[r²SCAN+rVV10] AlTiS3 (space group #12): volume = 18 Å³ per atom
[DFT (r2SCAN)] CaTiGeO5 (space group #15): field gradient Vzz (Ca) = 4.85 ×10²¹ V/m², field gradient's asymmetry (Ca) = 0.23, quadrupole coupling size (Ca) = 4.79 MHz, highest NQR line (Ca) = 1.02 MHz, field gradient Vzz (Ti) = -7.80 ×10²¹ V/m², field gradient's asymmetry (Ti) = 0.39
[DFT (LDA)] Na3MoO4Cl (space group #129): energy of formation = -2.2 eV per atom
[DFT (r2SCAN)] YRuSi (space group Pnma): resistivity at 300 K = 71 μΩ cm
[DFT (r2SCAN)] Zr2ZnIn5 (space group #55): nearest neighbours (Zn–In) = 3.04 Å, nearest neighbours (Zr–In) = 3.04 Å
[r²SCAN+rVV10] TlInSnBr6 (space group #149): field gradient Vzz (Tl) = -0.55 ×10²¹ V/m², field gradient's asymmetry (Tl) = 0.00, field gradient Vzz (In) = -0.48 ×10²¹ V/m², field gradient's asymmetry (In) = 0.00, quadrupole coupling size (In) = 9.05 MHz, highest NQR line (In) = 1.51 MHz
[DFT-PBEsol] Lu2PdZnO6 (space group #148): elastic constant C33 = 123.1 GPa, elastic constant C44 = 37.72 GPa, highest zone-centre vibration of the computed cell = 618.7 cm⁻¹, Poisson's ratio (Hill average) = 0.335, longitudinal speed of sound in a polycrystal = 4.599 km/s, transverse speed of sound in a polycrystal = 2.292 km/s
[DFT (r2SCAN)] Sr2Pt4Zn3Si (space group #115): nearest neighbours (Pt–Si) = 2.47 Å, nearest neighbours (Pt–Zn) = 2.47 Å, nearest neighbours (Sr–Zn) = 3.27 Å
[r²SCAN+rVV10] amorphous Nb0.61Zr0.39O2.3 (remark: a learned potential made the glass): density = 4.83 g/cm³
[DFT (r2SCAN)] CsTi5Se8 (space group #12): nearest neighbours (Ti–Se) = 2.51 Å, nearest neighbours (Cs–Se) = 3.62 Å
[r²SCAN+rVV10 shifted to the HSE06 gap] KAg3ZrS4 (space group #215): refractive index at long wavelengths = 2.20, electronic permittivity = 4.84, refractive index at 589 nm = 2.32, onset of direct absorption at 1 per μm = 3.11 eV, computed onset above band gap = 0.68 eV, onset of direct absorption at 10 per μm = 4.00 eV
[r²SCAN+U] Cs2CoSiO4 (space group Cmc21), at 300 K: frequency below which heat is carried in 100 nm grains (50%) = 39 cm-1, frequency below which heat is carried in 100 nm grains (90%) = 223 cm-1
[DFT (r2SCAN)] Tb2Ni2Al (space group #71): plasma energy (a) = 4.8 eV, plasma energy (b) = 2.9 eV, plasma energy (c) = 3.9 eV
[DFT (r2SCAN)] Sr2Ni2In (space group #15): quadrupole coupling size (Ni) = 2.56 MHz, highest NQR line (Ni) = 1.35 MHz, field gradient Vzz (In) = -4.19 ×10²¹ V/m², field gradient's asymmetry (In) = 0.08, quadrupole coupling size (In) = 78.3 MHz, highest NQR line (In) = 13.0 MHz
[DFT (r2SCAN)] Au6GaAl (space group #139): mean Bader charge (Au) = -0.42 e, mean Bader charge (Ga) = 0.73 e, mean Bader charge (Al) = 1.80 e
[DFT (r2SCAN)] Ta3Ge2Sn (space group #156): density of states within about 0.4 eV of the Fermi level = 0.608 states/eV per atom